DFT results

At the r²SCAN level, the Th-Pt-Al compound ThPt5Al in P4/mmm shows a cell volume V (7 atoms) of 123.7 Å³.
According to GGA-PBEsol, ordered In0.5Ga0.5N in P3m1 has a cell volume V of 53.41 Å³ and a number of atoms in the cell of 4.
At the HSE level, L12 AuTi3 shows a cell volume V of 66.61 Å³ and a number of formula units Z of 1.
According to r²SCAN, WCo2Ag in P4/mmm has a cell volume V of 51.93 Å³ and a number of formula units Z of 1.
At the r²SCAN level, the Sm-Zn compound SmZn5 in P6/mmm shows a cell volume V of 101.5 Å³ and a number of formula units Z of 1.
At the r²SCAN level, SrCF in C2/m shows a cell volume V (12 atoms) of 212.3 Å³.
At the GGA-PBE level, the scandium indium gallium selenide Sc2InGaSe6 in P-3m1 shows a cell volume V of 266.9 Å³ and a number of formula units Z of 1.
At the r²SCAN+rVV10 level, LiAgFe2Te4 in P222 shows a cell volume V of 226.2 Å³ and a number of atoms in the cell of 8.
According to r²SCAN, the Sc-Ag-In compound Sc2AgIn5 in Pbam has a cell volume V of 346.4 Å³, a number of atoms in the cell of 16 and a volume per atom of 21.65 Å³.
According to PBE+D3(BJ), In4Ga2Se5S in Cm has a cell volume V of 647.7 Å³ and a number of formula units Z of 2.
At the MACE-MPA-0 (machine-learned potential) level, the Ta-Ir-Rh-Co compound Ta4IrRhCo2 in Amm2 shows a cell volume V of 246.6 Å³, a number of atoms in the cell of 16 and a volume per atom of 15.41 Å³.
According to GGA-PBEsol, chalcopyrite MgSiAs2 has a cell volume V of 374.1 Å³ and a number of formula units Z of 4.